Calculations on TaScBa2O6 in Fm-3m (keeping the Ba2FeTaO6 lattice) with PBEsol (remark: without LO-TO splitting) yield a top optical phonon of 858 cm⁻¹.